Calculated properties

r2SCAN run on LaNi4Ir (Cmmm), interstitial H finished: interstitial hydrogen binding energy = 0.10 eV, relaxation volume Ω_rel of an interstitial hydrogen atom = 3.1 Å^3, drop in the cell's total magnetization with one H atom added = 0.46 μ_B